Computed values

crystal & symmetry & case & method & remark & Sommerfeld coefficient γ [mJ/(mol K²)] \\
\hline
TiZnAl2 & I4/mmm & - & PBEsol+DMFT & - & 10.432 \\
ordered Hf$_{0.5}$Ti$_{0.5}$W$_{3}$ & No. 65 & - & PBEsol+DMFT & - & 7.172 \\
NiSrGeN & No. 129 & - & PBEsol+DMFT & - & 4.024 \\
V$_{3}$HfCN$_{2}$ & No. 44 & same cell size and shape as HfNb$_{3}$CN$_{2}$ & PBEsol+DMFT & - & 24.738 \\
V$_{2}$TiS$_{4}$Se$_{2}$ & No. 164 & - & PBEsol+DMFT & - & 33.570 \\
GaFe & No. 221 & - & PBEsol+DMFT & doubtful: the result may owe much to the strain of another method's geometry & 17.694 \\
Bi$_{2}$CoLa & No. 129 & - & PBEsol+DMFT & - & 28.024 \\
CoNi3Al2 & P2/m & - & PBEsol+DMFT & - & 28.158 \\